First-principles data

Task: estimate the r²SCAN+rVV10 result for ScMo (P4/nmm).
Answer: total moment μ_tot 0.00 μB per formula unit

Q: What does DFT-PBE give for Ca3Ni7C2 (P63/mmc)?
A: The total moment μ_tot is 0.00 μB per formula unit.